Cs$_3$SrSiSe$_2$S$_2$I (P2$_1$/c, monoclinic) was studied in DFT-r2SCAN, where its formation enthalpy equals -1.58 eV/atom. Within r2SCAN+rVV10 with HSE06 band edges, an orthorhombic Bi$_2$TeO$_6$(010)/cubic ZnS(100) stack is found to have a valence band offset of Bi$_2$TeO$_6$ with respect to ZnS of -1.71 eV and a conduction band offset of Bi$_2$TeO$_6$ with respect to ZnS of -2.15 eV.